Computed values

At the r2SCAN+D3 level, rock-salt GdAs shows a conventional cell volume (8 atoms) of 200.4 Å³ and a volume per atom of 25.05 Å³. At the DFT (r2SCAN) level, Hg2Zn3S2Te3 (space group R3m, #160) shows a conventional cell volume (hexagonal axes) of 823.0 Å³, a number of formula units Z of 3 and a volume per atom of 27.43 Å³. According to r2SCAN+rVV10, Mn2Ta3S6 (space group C2221, #20) has a conventional cell volume (44 atoms) of 733.9 Å³. According to DFT (r2SCAN), BaIrO4 (space group P1, #1) has a conventional cell volume (36 atoms) of 521.3 Å³. At the DFT (r2SCAN) level, GeBr2 (space group R-3m, #166) shows a conventional cell volume (hexagonal axes) of 278.3 Å³ and a number of atoms in the cell of 9. According to DFT (LDA), B3N2P (space group C2/m, #12) has a conventional cell volume (24 atoms) of 250.1 Å³. At the hybrid DFT (HSE06) level, NiAs-type TiSb shows a conventional cell volume (Z = 2) of 86.40 Å³. According to DFT (r2SCAN), Ti2CoH8 (space group I4/mmm) has a conventional cell volume of 125.4 Å³ and a number of atoms in the cell of 22. According to SCAN, Sc2CoAl8 (space group P4/mmm) has a conventional cell volume (11 atoms) of 178.9 Å³. According to rVV10, C10H8Br2F2N2Pd (space group P-1, #2) has a conventional cell volume of 299.4 Å³ and a number of atoms in the cell of 25. According to PET-OMAD-S (machine-learned potential), SnSi2 (space group I-4m2, #119) has a conventional cell volume (Z = 4) of 292.5 Å³. At the revPBE+D3 level, langasite-type Sr3Ga3TaSi2O14 shows a conventional cell volume (Z = 1) of 307.3 Å³. At the DFT-PBEsol level, NaCd2GaSe4 (space group I-4, #82) shows a conventional cell volume (Z = 2) of 438.6 Å³. At the PBEsol+D3(BJ) level, InAlPAs (space group R3m, #160) shows a conventional cell volume (hexagonal axes) of 563.2 Å³ and a number of formula units Z of 6. According to DFT-PBEsol, Nb4Au (space group Fmmm) has a conventional cell volume of 345.1 Å³ and a number of formula units Z of 4. At the optPBE-vdW level, Ga2BNP2 (space group Cm, #8) shows a conventional cell volume (Z = 2) of 175.8 Å³.